1. WNi<sub>4</sub>/gallium nitride (000-1) metal-semiconductor junction: r²SCAN γ<sub>int</sub> 2.33 J m-2
2. Hf2Pd on Si(110): r²SCAN γ<sub>int</sub> 0.29 J m-2
3. chromium/zinc selenide (110) metal-semiconductor junction: r²SCAN γ<sub>int</sub> 1.57 J m-2
4. tungsten disilicide/silicon (100) metal-semiconductor junction, with Sb segregation: r²SCAN γ<sub>int</sub> 1.71 J m-2
5. palladium/cadmium selenide (0001) metal-semiconductor junction: r²SCAN γ<sub>int</sub> 0.341 J m-2
6. tungsten disilicide/zinc telluride (001) metal-semiconductor junction: r²SCAN γ<sub>int</sub> 2.44 J m-2
7. Au3Cu on AlGaN2(0001): r²SCAN γ<sub>int</sub> 1.30 J m-2
8. PtCoO2 on InGaAs2(001): r²SCAN γ<sub>int</sub> -1.68 J m-2
9. zirconium dodecaboride/aluminum antimonide (001) metal-semiconductor junction: r²SCAN γ<sub>int</sub> 0.96 J m-2
10. silver/Ga<sub>2</sub>AsSb (001) metal-semiconductor junction: r²SCAN γ<sub>int</sub> 0.64 J m-2
11. Y<sub>5</sub>Si<sub>3</sub>/silicon (100) metal-semiconductor junction, with B segregation: r²SCAN γ<sub>int</sub> 0.34 J m-2
12. Nb3Sn on Si(110): r²SCAN γ<sub>int</sub> 0.16 J m-2
13. diiridium phosphide/diamond (110) metal-semiconductor junction: r²SCAN γ<sub>int</sub> 3.64 J m-2
14. Ti<sub>2</sub>AlN/cadmium selenide (10-10) metal-semiconductor junction: r²SCAN γ<sub>int</sub> -1.05 J m-2
15. palladium diarsenide/gallium nitride (000-1) metal-semiconductor junction: r²SCAN γ<sub>int</sub> 1.79 J m-2
16. YCu<sub>5</sub>/AlGaN<sub>2</sub> (0001) metal-semiconductor junction: r²SCAN γ<sub>int</sub> 0.66 J m-2
17. MoIr<sub>3</sub>/gallium phosphide (100) metal-semiconductor junction: r²SCAN γ<sub>int</sub> 1.35 J m-2
18. ZrNi on H-terminated diamond(001): r²SCAN γ<sub>int</sub> 1.88 J m-2
19. ruthenium aluminide/silicon (110) metal-semiconductor junction: r²SCAN γ<sub>int</sub> 0.02 J m-2
20. BePd/4H-SiC (000-1) metal-semiconductor junction: r²SCAN γ<sub>int</sub> 1.66 J m-2
21. TaV<sub>2</sub>/3C-SiC (110) metal-semiconductor junction: r²SCAN γ<sub>int</sub> 1.09 J m-2
22. Sc<sub>5</sub>Pb<sub>3</sub>/4H-SiC (000-1) metal-semiconductor junction: r²SCAN γ<sub>int</sub> 1.16 J m-2
23. titanium silicon carbide/diamond (110) metal-semiconductor junction: r²SCAN γ<sub>int</sub> 0.43 J m-2
24. ZrZn/SiGe (100) metal-semiconductor junction: r²SCAN γ<sub>int</sub> -0.02 J m-2